Calculations on AlKSe2 (#122) (at 4 GPa) with MN15 yield a calculated direct band gap of 5.103 eV.
Calculations on Cd2Mg2S3Se (#25) (at 1 GPa) with sX-LDA yield a calculated direct band gap of 2.383 eV.